Calculated properties

the Sb(01-12)/single-layer WSSe (S side down) contact was studied in r²SCAN+rVV10, where its work per unit area to rigidly separate the interface equals 0.345 J/m2, its work function Φ of the contact equals 4.291 eV and its vacuum level change (sheet-covered minus bare surface) equals -0.586 eV.
Within r²SCAN+rVV10, monolayer GaSe on Tl(10-10) is found to have a work per unit area to rigidly separate the interface of 0.320 J/m2, an interface distance d of 3.11 Å, a work function Φ of the contact of 3.67 eV and a vacuum level change (sheet-covered minus bare surface) of 0.193 eV.
the Sb(01-12)/single-layer α-In2Se3 (octahedral In down) contact was studied in r²SCAN+rVV10, where its work per unit area to rigidly separate the interface equals 0.357 J/m2, its interface distance d equals 3.34 Å, its work function Φ of the contact equals 4.29 eV and its vacuum level change (sheet-covered minus bare surface) equals -0.463 eV.
the Ir(100)/single-layer MoSi2N4 contact was studied in r²SCAN+rVV10, where its work per unit area to rigidly separate the interface equals 0.533 J/m2, its interface distance d equals 3.181 Å, its work function Φ of the contact equals 5.743 eV and its vacuum level change (sheet-covered minus bare surface) equals -0.983 eV.
Within r²SCAN+rVV10, monolayer TiS3 on Al(110) (remark: the sheet didn't stay whole) is found to have a work per unit area to rigidly separate the interface of 1.82 J/m2, an interface distance d of 2.17 Å, a work function Φ of the contact of 4.13 eV and a vacuum level change (sheet-covered minus bare surface) of 0.842 eV.
the Td-WTe2/single-layer PtSe2 contact was studied in r²SCAN+rVV10, where its work per unit area to rigidly separate the interface equals 0.257 J/m2, its interface distance d equals 3.41 Å, its work function Φ of the contact equals 4.69 eV and its vacuum level change (sheet-covered minus bare surface) equals 0.200 eV.
Within r²SCAN+rVV10, the IrO2(110)/single-layer GaTe contact is found to have a work per unit area to rigidly separate the interface of 0.634 J/m2, an interface distance d of 2.11 Å, a work function Φ of the contact of 5.99 eV and a vacuum level change (sheet-covered minus bare surface) of -1.24 eV.
Within r²SCAN+rVV10, the Ru(0001)/single-layer GeS contact (remark: the sheet didn't stay whole) is found to have a work per unit area to rigidly separate the interface of 1.92 J/m2, an interface distance d of 2.18 Å, a work function Φ of the contact of 5.21 eV and a vacuum level change (sheet-covered minus bare surface) of -1.14 eV.
the Ir(111)/single-layer BiOBr contact was studied in r²SCAN+rVV10, where its work per unit area to rigidly separate the interface equals 0.430 J/m2, its interface distance d equals 3.103 Å, its work function Φ of the contact equals 5.640 eV and its vacuum level change (sheet-covered minus bare surface) equals -0.774 eV.
the Al(111)/single-layer GeS contact was studied in r²SCAN+rVV10, where its work per unit area to rigidly separate the interface equals 0.572 J/m2, its interface distance d equals 2.80 Å, its work function Φ of the contact equals 4.11 eV and its vacuum level change (sheet-covered minus bare surface) equals 0.101 eV.
the Co(0001)/single-layer Bi2Te3 contact was studied in r²SCAN+rVV10, where its work per unit area to rigidly separate the interface equals 1.341 J/m2, its interface distance d equals 2.236 Å, its work function Φ of the contact equals 4.922 eV and its vacuum level change (sheet-covered minus bare surface) equals -0.620 eV.
the Sn(100)/single-layer Bi2Te3 contact was studied in r²SCAN+rVV10, where its work per unit area to rigidly separate the interface equals 0.408 J/m2, its interface distance d equals 3.23 Å, its work function Φ of the contact equals 4.22 eV and its vacuum level change (sheet-covered minus bare surface) equals 0.184 eV.
Within r²SCAN+rVV10, monolayer InSe on TiN(110) (remark: the sheet didn't stay whole) is found to have a work per unit area to rigidly separate the interface of 2.22 J/m2, an interface distance d of 2.42 Å, a work function Φ of the contact of 3.07 eV and a vacuum level change (sheet-covered minus bare surface) of 1.72 eV.
the Cu(111)/single-layer SnS contact was studied in r²SCAN+rVV10, where its work per unit area to rigidly separate the interface equals 1.03 J/m2, its interface distance d equals 2.51 Å, its work function Φ of the contact equals 4.99 eV and its vacuum level change (sheet-covered minus bare surface) equals -0.868 eV.
the Pt3Sn(111)/single-layer arsenene contact was studied in r²SCAN+rVV10, where its work per unit area to rigidly separate the interface equals 1.48 J/m2, its interface distance d equals 2.46 Å, its work function Φ of the contact equals 5.00 eV and its vacuum level change (sheet-covered minus bare surface) equals -0.548 eV.